{"compound": "tetragonal MgIr2Ga", "space_group": "P4/mmm, No. 123", "method": "PBEsol", "remark": "doubtful", "average vF [10⁵ m/s]": 8.383}
{"compound": "AlSbAs2", "space_group": "Cm", "method": "PBEsol", "remark": "doubtful", "average vF [10⁵ m/s]": 10.42}